Simulation summary

HSE06 predicts that rhombohedral Ba2TiPoO6 in #146 has a volume of the conventional unit cell (hexagonal axes, 60 atoms) of 906.0 Å³.
r2SCAN predicts that Sr2InNbO6 in P21/c has a unit cell volume of 268.6 Å³, a number of atoms in the cell of 20 and a volume per atom of 13.43 Å³.